First-principles data

## Ba4As2O (No. 107)
r²SCAN+rVV10 and r²SCAN results
strongest Raman line: 61 cm-1
strongest Raman line percent of area: 27
strongest Raman line efficiency: 730 ×10⁻⁹ per cm per sr
total Raman efficiency: 2700 ×10⁻⁹ per cm per sr
mean electronic permittivity: 7.64

## HfZr3O8 (P1), electrons
r²SCAN + SOC results
Seebeck coefficient at 900 K (doping 1e+18 per cm³): -845 μV/K
Seebeck coefficient at 900 K (doping 1e+19 per cm³): -647 μV/K
Seebeck coefficient at 900 K (doping 1e+20 per cm³): -448 μV/K
Seebeck coefficient at 900 K (doping 1e+21 per cm³): -253 μV/K

## La3Zn2Sn (P-3m1)
r2SCAN results
volume: 28 Å³ per atom

## SnGa3Cu4Sr2 (No. 115)
r2SCAN results
volume: 20 Å³ per atom

## a-Ge0.8B0.2O1.9 in contact with GaN
r²SCAN with hybrid band edges results
remark: a learned potential made the glass; this method failed a lab check: barrier for electrons
electron barrier: 1.61 eV

## SnSr2O4 (No. 64), oxygen self-interstitial
HSE06 results
transition level above valence band (+2/+1): 0.16 eV
transition level below conduction band (+2/+1): 4.44 eV
transition level above valence band (+1/0): 0.93 eV
transition level below conduction band (+1/0): 3.67 eV
transition level above valence band (0/-2): 2.97 eV
transition level below conduction band (0/-2): 1.63 eV

## RbSbSeO6 (No. 149)
r2SCAN results
mean Bader charge (Rb): 0.91 e
mean Bader charge (Sb): 3.03 e
mean Bader charge (Se): 2.86 e
mean Bader charge (O): -1.13 e

## quartz (SiO2) (No. 154), silicon-site vacancy next to substitutional zirconium on the silicon site
HSE06 results
remark: Zr_Si–v_Si(-4) can rearrange into a lower defect; Zr_Si–v_Si(-4) has rearranged away from the named sites; Zr_Si–v_Si(-4) may not be converged; Zr_Si–v_Si can rearrange into a lower defect; v_Si(-4) may not be converged
binding energy (positive if they attract) (Fermi level at the conduction band's bottom): 1.18 eV